formula & symmetry & theory & result \\
\hline
C$_{11}$H$_{17}$ClO$_2$ & P-1, No. 2 & r2SCAN+rVV10 & unit cell volume 517.7 Å³; number of formula units Z 2 \\
TiRu$_2$P$_2$ & I4/mmm, No. 139 & r2SCAN & unit cell volume 141.0 Å³; number of formula units Z 2 \\
InB$_3$O$_6$ & C2, No. 5 & r2SCANh & unit cell volume (20 atoms) 238.4 Å³ \\
Cu$_6$SiO$_8$ & F-43m, No. 216 & MS-B86bl & unit cell volume 906.7 Å³; number of formula units Z 4 \\
Cu2AlSe3 & Cc & HSE06 & unit cell volume 516.0 Å³; number of formula units Z 4 \\
Sc$_2$Fe$_2$Ga$_2$C & C2/m, No. 12 & r2SCAN & unit cell volume (Z = 2) 209.0 Å³ \\
GdIr$_2$ & P6$_3$/mmc, No. 194 & PBE & unit cell volume (12 atoms) 219.6 Å³; volume per atom 18.30 Å³ \\
La$_4$IrPt & C2/m, No. 12 & r2SCAN & unit cell volume 767.5 Å³; number of formula units Z 4 \\
NbCo3 & P63/mmc & PBE & unit cell volume 95.99 Å³; number of formula units Z 2; volume per atom 12.00 Å³ \\
Ti$_2$WRu & Fm-3m, No. 225 & MS-B86bl & unit cell volume 241.7 Å³; number of formula units Z 4 \\
Bi$_2$SbTe$_3$ & P-3m1, No. 164 & r2SCAN+rVV10 & unit cell volume (12 atoms) 408.4 Å³ \\
wurtzite AlSb & P63mc & LDA & unit cell volume 115.1 Å³; number of atoms in the cell 4 \\
Cs$_2$MgMnF$_6$ & R-3m, No. 166 & r2SCAN+U & unit cell volume (hexagonal axes, Z = 6) 987.6 Å³ \\
Ti$_3$O & P6$_3$/mcm, No. 193 & PBEsol & unit cell volume 107.7 Å³; number of atoms in the cell 8; volume per atom 13.46 Å³ \\
Ag$_5$Te$_2$Se & C2/c, No. 15 & PBEsol & unit cell volume 788.7 Å³; number of formula units Z 4 \\
Ti$_2$Ir$_3$CuSi$_4$ & P-4m2, No. 115 & OFR2 & unit cell volume (Z = 1) 146.5 Å³; volume per atom 14.65 Å³ \\
beta-CrAsO$_4$ & - & r2SCAN & unit cell volume 268.8 Å³; number of atoms in the cell 24 \\
Sr2NiTaO6 & R-3 & r2SCAN & unit cell volume (hexagonal axes, 60 atoms) 722.4 Å³ \\
V$_5$RuGe$_2$ & P-4m2, No. 115 & HSE06 & unit cell volume (Z = 1) 103.9 Å³; volume per atom 12.98 Å³ \\
SrCd$_2$As$_2$ & P-3m1, No. 164 & PBE & unit cell volume 132.8 Å³; number of formula units Z 1; volume per atom 26.56 Å³ \\
ScRh2Si2 & I4/mmm & LDA & unit cell volume (Z = 2) 149.4 Å³ \\
MgCo$_2$O$_3$ & P3m1, No. 156 & PBEsol & unit cell volume (6 atoms) 67.84 Å³ \\
ZrHfN$_2$ & P4/mmm, No. 123 & PBEsol & unit cell volume 46.25 Å³; number of formula units Z 1 \\
PtSc$_2$SnO$_6$ & R3, No. 146 & MACE-MPA-0 (machine-learned potential) & unit cell volume (hexagonal axes, 30 atoms) 380.1 Å³ \\